First-principles data

## Ba2AgTaO6 (space group Fm-3m)
DFT (r2SCAN) results
density-of-states mass of conduction electrons: 7.1 m_0
conduction band effective density of states N_c at room temperature: 4.7e+20 per cm³
CB1–CB2 separation within the CBM spin channel: 0.00 eV
hole effective mass m_p*: 0.43 m_0
hole DOS mass m_dh: 2.8 m_0
effective DOS N_v (T = 300 K): 1.2e+20 per cm³

## Sr2CuS3 (space group Immm), fixed Ba2CuS3 cell
DFT (PBEsol) results
theoretical band-gap energy: 0.00 eV

## Ba3BPS7(102) (space group Pnma), terminated by 2 S, with Ba2S2 beneath, from the bulk band edges
r2SCAN+rVV10 results
conduction band minimum below the vacuum level: 2.48 eV

## Rh3B7O13Br (space group F-43c)
hybrid DFT (HSE06) results
E_f: -2.00 eV/atom